First-principles data

cubic BAs / r2SCAN (remark: signs depend on the cell's orientation) / purely electronic Pockels coefficient r41: 0.59 pm/V
Y3WO9B [P6_3] / r2SCAN (remark: signs depend on the cell's orientation) / purely electronic Pockels coefficient r33: 0.27 pm/V / purely electronic Pockels coefficient r13: -0.01 pm/V / purely electronic Pockels coefficient r41: 0.00 pm/V / purely electronic Pockels coefficient r51: -0.01 pm/V
GaInZnTeSe3 [P1] / r²SCAN and r²SCAN+rVV10 (remark: signs depend on the cell's orientation) / purely electronic Pockels coefficient r52: 3.52 pm/V / purely electronic Pockels coefficient r41: 3.49 pm/V / purely electronic Pockels coefficient r63: 3.55 pm/V / purely electronic Pockels coefficient r22: 0.47 pm/V / purely electronic Pockels coefficient r43: 0.35 pm/V / purely electronic Pockels coefficient r23: 0.67 pm/V
Al2BaGeS6 [P1] / r2SCAN (remark: signs depend on the cell's orientation) / purely electronic Pockels coefficient r33: 0.72 pm/V / purely electronic Pockels coefficient r22: 1.25 pm/V / purely electronic Pockels coefficient r11: 1.74 pm/V / purely electronic Pockels coefficient r43: -1.30 pm/V / purely electronic Pockels coefficient r21: -0.93 pm/V / purely electronic Pockels coefficient r62: -0.94 pm/V
TiNbP3O12 [R3c] / r2SCAN (remark: signs depend on the cell's orientation) / purely electronic Pockels coefficient r51: 0.01 pm/V / purely electronic Pockels coefficient r13: 0.01 pm/V / purely electronic Pockels coefficient r22: -0.03 pm/V / purely electronic Pockels coefficient r33: 0.26 pm/V
chalcopyrite ZnSiN2 / r2SCAN (remark: signs depend on the cell's orientation) / purely electronic Pockels coefficient r41: -0.53 pm/V
ordered Cd0.5Zn0.5Se0.5S0.5 [R3m] / r2SCAN (remark: signs depend on the cell's orientation) / purely electronic Pockels coefficient r33: -4.11 pm/V / purely electronic Pockels coefficient r22: 1.03 pm/V / purely electronic Pockels coefficient r51: 0.14 pm/V / purely electronic Pockels coefficient r13: 0.15 pm/V
AlCu2BS4 [I-4] / r2SCAN (remark: signs depend on the cell's orientation) / purely electronic Pockels coefficient r51: 0.51 pm/V / purely electronic Pockels coefficient r13: 0.50 pm/V